Simulation summary

When Ba2Pt5Ag5 [Pmmm] is calculated with DFT-r2SCAN, the interband ε$_{2}$ at 3 eV is 11 and the interband ε$_{2}$ at 5 eV is 4.6.

When FeSe$_{2}$F$_{2}$ [Cmmm] is calculated with r2SCAN+rVV10, the volume is 18.9 A^3/atom.

When copper in silver at 900 K is calculated with DFT-r2SCAN, the free energy of grain boundary segregation is -0.227 eV, the segregation energy at the most favorable site is -0.310 eV and the volume change per solute atom is -5.38 Å3.

When Ba$_{4}$AgF$_{10}$ [R$\bar{3}$m] is calculated with DFT-r2SCAN, the convex hull distance ΔE$_{hull}$ is 55 meV per atom, the cohesive energy (E$_{coh}$) is 4.88 eV/atom and the mass density is 5.08 g cm⁻³.

When LaCu$_{2}$Sb$_{2}$ (100) [P4/nmm] is calculated with r2SCAN+rVV10, the specific surface energy is 0.79 J m-2.

We ran DFT-HSE06 on an O self-interstitial (O$_{\mathrm{i}}$) in glassy Hf$_{33.33}$O$_{66.67}$ (site-to-site average) (remark: this method failed its lab check; a learned potential made the glass) and found that its (+1/0) CTL above the VBM is 0.96 eV, its (+1/0) CTL below the CBM is 4.66 eV, its (0/-1) CTL above the VBM is 2.18 eV, its (0/-1) CTL below the CBM is 3.43 eV, its (-1/-2) CTL above the VBM is 1.49 eV and its (-1/-2) CTL below the CBM is 4.13 eV.

We ran DFT-r2SCAN on Ti$_{5}$GaGe$_{3}$ [P6$_{3}$/mcm] and found that its titanium 3d occupation number per atom is 3.0, its occupied Ti 3d band center relative to the Fermi level is -1.56 eV, its germanium 4s occupation number per atom is 1.4, its occupied Ge 4s band center relative to the Fermi level is -8.94 eV, its germanium 4p occupation number per atom is 3.1 and its occupied Ge 4p band center relative to the Fermi level is -2.99 eV.

We ran DFT-r2SCAN on HoPt$_{4}$In [F$\bar{4}$3m] and found that its formation energy from the elements is -0.88 eV/atom.

When Sr$_{4}$Ca$_{3}$Zn [P4/mmm] is calculated with DFT-r2SCAN, the zinc 3d occupation number per atom is 10 and the occupied Zn 3d band center relative to the Fermi level is -7.10 eV.

We ran r2SCAN+rVV10 on Cu$_{2}$MnSiTe$_{4}$ [I$\bar{4}$2m] and found that its volume is 26.8 A^3/atom.

We ran DFT-r2SCAN on Mo$_{2}$AsS$_{2}$ [P2$_{1}$/m] and found that its N(E$_{F}$) is 0.32 per eV per atom.

When MgMn$_{3}$Pt$_{12}$ [P4/mmm] is calculated with DFT-r2SCAN, the volume is 15.0 A^3/atom.

We ran DFT-PBEsol on NbAg$_{2}$ [P6/mmm] (lattice parameters set to NbCu$_{2}$ values) and found that its DOS near E$_{F}$ (about ±0.2 eV) is 0.253 states/eV per atom, its average Fermi velocity is 7.184 10⁵ m/s, its polycrystalline shear modulus in the Voigt-Reuss-Hill approximation is 154.7 GPa, its E$_{Hill}$ is 415.1 GPa, its elastic stiffness constant C$_{11}$ is 737.5 GPa and its elastic stiffness constant C$_{12}$ is 373.9 GPa.

We ran DFT-PBEsol on CrTi3C2N2 [P-6m2] and found that its volume is 9.6 A^3/atom.

We ran DFT-r2SCAN on Ga3SiCN3 [Pmn21] (temperature: 300) and found that its r2SCAN Boltzmann-transport lattice thermal conductivity κ$_{l}$ along the best-conducting direction at 300 K is 149.61 W m-1 K-1, its direction-averaged phonon thermal conductivity of the isotopically pure crystal at 300 K from the Boltzmann transport equation with r2SCAN is 137.78 W m-1 K-1, its proportion of heat-carrying phonon scattering due to four-phonon interactions in an r2SCAN BTE calculation at 300 K is 2.7 %, its mean free path above which phonons carry half of the heat at 300 K (Boltzmann transport, r²SCAN) is 695.8 nm, its κ$_{ph}$,a (300 K, r2SCAN BTE) is 149.61 W m-1 K-1 and its BTE-calculated b-direction phonon thermal conductivity κ$_{ph}$ at 300 K in r2SCAN is 104.26 W m-1 K-1.

When the (201) surface of La5RuTe4 [C2/m] is calculated with DFT-r2SCAN, the specific surface energy is 0.56 J m-2.

We ran r2SCAN+rVV10 on Si2Te2I [P-1] and found that its silicon 3p occupation number per atom is 2.6, its tellurium 5s occupation number per atom is 1.8, its band center ε_5s − E$_{VBM}$ of occupied Te states is -10.77 eV, its tellurium 5p occupation number per atom is 4.2, its band center ε_5p − E$_{VBM}$ of occupied Te states is -2.34 eV and its iodine 5p occupation number per atom is 5.2.

We ran DFT-HSE06 on Hf$_{3}$ZrGe$_{4}$Sb$_{4}$ [I4mm] (P = 2 GPa) and found that its volume is 20.3 A^3/atom.

When L10 MnPd (at 600 kelvin) is calculated with DFT-r2SCAN, the median mean free path (MFP) of heat-conducting phonons is 6.6 nm, the median group velocity v$_{g}$ of the heat carriers is 2.3 km s⁻¹ and the median phonon scattering time for heat-carrying modes is 3.1 ps.

We ran HSE06 with r2SCAN's spin-orbit shift on a vertical Ca(OH)$_{2}$/MoSTe heterostructure of monolayers and found that its calculated bandgap of MoSTe is 1.49 eV and its calculated bandgap of Ca(OH)$_{2}$ is 5.13 eV.

When the (103) surface of Ba2CaCu2HgO6 [P4/mmm] (ending in O over O and Ba) is calculated with DFT-r2SCAN, the sphere-integrated magnetisation of the outermost copper atoms is 0.18 Bohr magnetons.

When GeHTe [P-1] is calculated with r2SCAN+rVV10, the electron m* at 12° relative to [1$\bar{1}$0] is 0.089 mₑ, the electron m* at 20° relative to [110] is 0.098 mₑ and the effective mass of electrons along the ab-plane normal is 20 mₑ.

When ZnCoTe$_{3}$O$_{8}$ [C2] is calculated with r2SCAN+U, the bulk-to-shear modulus ratio is 2.08, the speed of longitudinal sound waves is 3.92 km s⁻¹, the shear sound velocity is 2.12 km s⁻¹, the average elastic wave velocity v$_{m}$ is 2.37 km s⁻¹, the Debye temperature θ$_{D}$ is 288 K and the minimum lattice thermal conductivity is 0.76 W m-1 K-1.

We ran r2SCAN+rVV10 with HSE06 band edges on monolayer BiOI on IrO2(110) (remark: the sheet didn't stay whole; this method failed a lab check: a barrier's change between two contacts, against spectra) and found that its hole injection barrier is 2.03 eV.